First-principles data

## Hf2CuIn (I4/mmm)
r²SCAN results
Hf 5d electron count per atom (filled states): 3.1
occupied Hf 5d band center relative to the Fermi level: -1.75 eV
Cu 3d electron count per atom (filled states): 9.7
occupied Cu 3d band center relative to the Fermi level: -3.57 eV
In 5s electron count per atom (filled states): 1.1
occupied In 5s band center relative to the Fermi level: -6.63 eV

## monoclinic As3 N3 Ti2 V4 (No. 15)
r²SCAN results
ρλ product along the least favorable axis: 29.4 ×10⁻¹⁶ Ω m²

## monoclinic Al3 Mo1 Ti4 (No. 8)
LDA results
electronic DOS in a window of about ±0.4 eV centered on the Fermi energy: 0.883 states/eV per atom

## cubic F6 Nb1 Zr1 (No. 225)
r²SCAN results
compression modulus: 79 GPa

## tetragonal Ca2 Ga7 Ni1 (No. 115)
r²SCAN results
size of the Ni NMR quadrupolar coupling C$_Q$: 2.53 MHz
highest Ni NQR frequency: 1.27 MHz

## monoclinic Ag3 Se4 Te1 (No. 12)
r²SCAN results
D$_{calc}$: 7.08 g/cm3

## ScCoPdIn (F-43m)
HSE results
average volume per atom: 17 Å3/atom

## tetragonal Au1 Ge2 Zr1 (No. 139)
r²SCAN results
11 component of the elastic stiffness tensor in Voigt notation: 195 GPa
12 component of the elastic stiffness tensor in Voigt notation: 111 GPa
13 component of the elastic stiffness tensor in Voigt notation: 88.2 GPa
33 component of the elastic stiffness tensor in Voigt notation: 158 GPa
44 component of the elastic stiffness tensor in Voigt notation: 53.4 GPa
66 component of the elastic stiffness tensor in Voigt notation: 83.8 GPa